Q: What does r2SCAN give for KVMo2O9 [Cm]?
A: The unit cell volume (Z = 2) is 364.3 Å³.

Q: What does r2SCAN+U give for FeSbOF6 [Ima2]?
A: The cell volume is 567.7 Å³, the number of atoms in the cell is 36 and the volume per atom is 15.77 Å³.

Q: What does optB88-vdW give for MgScHf2N [P4/mmm]?
A: The cell volume (5 atoms) is 88.91 Å³.

Q: What does PET-OMat-S (machine-learned potential) give for TiPdTe4 [P-3m1]?
A: The cell volume is 162.1 Å³, the number of formula units Z is 1 and the volume per atom is 27.02 Å³.

Task: estimate the vdW-DF result for α-tin(II) oxide (remark: doubtful: it relaxed to a cell whose proportions differ from the given one's by over 8%).
Answer: volume of the unit cell (Z = 2) 86.19 Å³

Q: What does PBEsol give for beta-TiPt?
A: The unit cell volume (Z = 1) is 30.93 Å³.

Task: estimate the LDA result for RbLiSe [P4/nmm].
Answer: unit-cell volume 146.9 Å³, number of formula units Z 2 and volume per atom 24.48 Å³

Task: estimate the MACE-MPA-0 (machine-learned potential) result for bismuth scandium oxide (BiScO3) [R3m].
Answer: volume of the unit cell (hexagonal axes, Z = 3) 228.9 Å³

Task: estimate the PET-OMAD-S (machine-learned potential) result for K2MgGeTe4 [I-42m].
Answer: volume of the unit cell 511.2 Å³ and number of atoms in the cell 16

Q: What does r2SCAN+rVV10 give for V2Bi [I4/mmm]?
A: The unit cell volume (12 atoms) is 241.1 Å³ and the volume per atom is 20.09 Å³.

Task: estimate the MACE-MPA-0 (machine-learned potential) result for CaMgCu [P4/nmm].
Answer: conventional cell volume 142.0 Å³, number of formula units Z 2 and volume per atom 23.67 Å³

Q: What does r2SCAN+rVV10 give for CsBa2SnS4 [Cmcm]?
A: The conventional cell volume is 1083 Å³, the number of atoms in the cell is 32 and the volume per atom is 33.84 Å³.

Task: estimate the PET-OMAD-S (machine-learned potential) result for In2B3NAs4 [R3m].
Answer: volume of the conventional unit cell (hexagonal axes) 480.4 Å³ and number of formula units Z 3

Task: estimate the PET-OMat-S (machine-learned potential) result for PdMnS2 [Pmm2] (remark: not the ground state).
Answer: cell volume V (8 atoms) 154.4 Å³

Task: estimate the r2SCAN+U result for YMoF6 [R-3].
Answer: unit cell volume (hexagonal axes) 428.9 Å³ and number of formula units Z 3

Q: What does MACE-MPA-0 (machine-learned potential) give for Rb4Zn2PbSn [Amm2]?
A: The cell volume V is 653.1 Å³ and the number of atoms in the cell is 16.

Task: estimate the r2SCAN+rVV10 result for ordered Mg0.25Cd0.25Zn0.5S [I-42m].
Answer: volume of the conventional unit cell 343.0 Å³, number of atoms in the cell 16 and volume per atom 21.44 Å³

Q: What does PBE give for WNbCSi [P3m1]?
A: The unit cell volume (4 atoms) is 53.14 Å³.

Q: What does mBEEF give for HfZrAg [P4/nmm]?
A: The conventional cell volume is 122.5 Å³ and the number of atoms in the cell is 6.

Task: estimate the PET-MAD-S 1.6 (machine-learned potential) result for ScF3 [R-3c].
Answer: unit-cell volume (hexagonal axes, 24 atoms) 391.1 Å³

Q: What does r2SCAN give for β′-AgZn [Pm-3m]?
A: The cell volume (Z = 1) is 30.98 Å³.

Q: What does r2SCAN give for La2BiN [P4/nmm]?
A: The volume of the unit cell is 223.4 Å³ and the number of formula units Z is 2.

Q: What does r2SCAN give for Mo7Al [Fm-3m]?
A: The volume of the unit cell is 503.2 Å³ and the number of atoms in the cell is 32.

Task: estimate the r2SCAN result for Ca4Bi2O9 [P-3c1].
Answer: cell volume V (Z = 2) 433.5 Å³

Q: What does r2SCAN+rVV10 give for CaMg2Bi2 [P-3m1]?
A: The conventional cell volume (Z = 1) is 148.6 Å³.

Q: What does r2SCAN give for GeCS4 [I-4]?
A: The conventional cell volume is 237.6 Å³ and the number of atoms in the cell is 12.

Task: estimate the r2SCAN result for LaYN2 [Pna21].
Answer: cell volume V (Z = 4) 312.0 Å³

Q: What does PET-OMat-S (machine-learned potential) give for zinc monosulfide (ZnS) [P3m1]?
A: The cell volume is 404.2 Å³ and the number of atoms in the cell is 20.

Task: estimate the PBEsol result for BaSrF2I2 [R-3m].
Answer: unit cell volume (hexagonal axes, 18 atoms) 568.6 Å³

Task: estimate the r2SCAN+rVV10 result for plumbous oxide (PbO) [P63mc].
Answer: cell volume (8 atoms) 167.9 Å³

Task: estimate the LDA result for Au8Ga2Sb [C2/m].
Answer: unit cell volume 382.1 Å³ and number of formula units Z 2

Task: estimate the PBE result for CrVSe4 [Imma].
Answer: unit cell volume (24 atoms) 504.8 Å³ and volume per atom 21.03 Å³